Calculated properties

formula & symmetry & functional & remark & magnetic moment per formula unit [μB] \\
\hline
hexagonal C2 In1 Sc4 Si1 & P$\bar{6}$m2 & r2SCAN & - & 0.00 \\
monoclinic Ga1 Ge1 Na1 S4 & P2$_{1}$/c & r2SCAN+rVV10 & - & 0.00 \\
6H-Ba$_{3}$CaIr$_{2}$O$_{9}$ & C2/c & r2SCAN & - & 0.00 \\
monoclinic Co1 La2 O6 V1 & P2$_{1}$/c & PBE & - & 2.0 \\
Cu3NiO4 & Fmmm & LDA & - & 0.00 \\
RbKWO4 & Cmcm & r2SCAN & - & 0.00 \\
orthorhombic Fe1 Nb1 O4 & Cmmm & PBEsol & not the ground state & 4.85 \\
orthorhombic Li1 O3 Sc2 & Cmcm & r2SCANh & - & 0.00 \\
cubic Be26 Pd1 Se27 & F$\bar{4}$3m & r2SCAN & the magnetic order is undecided & 2.00 \\
triclinic Na4 O4 Si1 & P$\bar{1}$ & r2SCAN & - & 0.00 \\
hexagonal Lu1 Ni5 & P6/mmm & r2SCAN & - & 1.96 \\
orthorhombic C4 Mn3 & Immm & PBEsol & another spin order may be lower & 2.87 \\